With r²SCAN, we obtain for cubic AlP(110) (remark: on (110), nearest to Al and P) a dissociation barrier of adsorbed H₂ (r2SCAN) of 0.74 eV, an energy barrier for dissociating gaseous H₂ on the surface (r²SCAN) of 0.655 eV and an ETS(H₂ dissociation, r²SCAN) of 0.65 eV.